Task: estimate the PBEsol+DMFT result for HfCrP (space group P-62m).
Answer: electronic heat capacity coefficient γ 5.922 mJ/(mol K²)

Q: What does PBEsol+DMFT give for Y2Ni2Te (space group P-6m2)?
A: The electronic heat capacity coefficient γ is 16.410 mJ/(mol K²).

Q: What does r²SCAN, harmonic give for Na6AgF12 (space group P-1)?
A: The vibrational entropy at 298 K by r2SCAN is 545 J/(mol K), the most imaginary phonon (negative, or 0 if there is none) by r2SCAN is 0 cm⁻¹, the mean phonon frequency by r2SCAN is 221 cm⁻¹, the zero-point energy by r2SCAN is 41.2 meV per atom, the top of the phonon spectrum by r2SCAN is 613 cm⁻¹ and the ratio of the lowest phonon gap's upper edge to its lower (1 if there is no gap) by r2SCAN is 1.04.

Q: What does r²SCAN+rVV10 give for non-crystalline SnO2-Al2O3-In2O3 (24.3 mol% Al2O3 and 14.6 mol% In2O3, balance SnO2) (remark: a learned potential made the glass)?
A: The vibrational entropy at 300 K is 2.16 k_B per atom and the zero-point energy is 74.4 meV/atom.

Task: estimate the PBEsol+DMFT result for Hf3NiO (space group Cmcm).
Answer: electronic heat capacity coefficient γ 9.130 mJ/(mol K²)

Q: What does DFT-r2SCAN give for Ba2AlGe3 (space group Fmmm)?
A: The energy above hull is 73 meV/atom, the cohesive energy is 3.76 eV/atom, the states at Fermi level is 0.48 per eV per atom, the unenhanced Sommerfeld coefficient is 6.84 mJ/(mol K²) and the density is 5.11 g/cm³.

Q: What does DFT-r2SCAN give for HfTiZn3 (space group Cmcm)?
A: The energy above hull is 52 meV/atom, the cohesive energy is 3.32 eV/atom, the states at Fermi level is 0.63 per eV per atom, the unenhanced Sommerfeld coefficient is 7.45 mJ/(mol K²), the density is 8.65 g/cm³ and the formation energy with spin-orbit coupling is -0.226 eV/atom.

Q: What does r²SCAN+rVV10 give for amorphous Si37B33Al30 oxide (remark: a learned potential made the glass)?
A: The vibrational entropy at 300 K is 1.67 k_B per atom and the zero-point energy is 108 meV/atom.

Task: estimate the DFT-r2SCAN result for SrIrSb (space group Pnma).
Answer: energy above hull 122 meV/atom, cohesive energy 4.49 eV/atom, states at Fermi level 0.53 per eV per atom, unenhanced Sommerfeld coefficient 3.78 mJ/(mol K²), density 9.49 g/cm³ and formation energy with spin-orbit coupling -0.655 eV/atom

Task: estimate the PBEsol+DMFT result for Co5Al4Pb (space group P4/mmm).
Answer: electronic heat capacity coefficient γ 16.20 mJ/(mol K²)

Task: estimate the DFT-r2SCAN result for wulfenite (PbMoO4) (space group I4_1/a).
Answer: vibrational entropy (50 K) 23.4 J/(mol K), vibrational entropy (100 K) 60.0 J/(mol K), vibrational entropy (200 K) 118.2 J/(mol K), vibrational entropy (298 K) 161.4 J/(mol K), vibrational entropy (600 K) 252.0 J/(mol K) and vibrational entropy (1000 K) 324.6 J/(mol K)
In experiments on it, the standard entropy is 166.1 J/(mol K) (wulfenite, 298 K).

Task: estimate the r²SCAN+rVV10 result for amorphous Ge6Se60Te34 (remark: a learned potential made the glass).
Answer: vibrational entropy at 300 K 5.59 k_B per atom and zero-point energy 21.8 meV/atom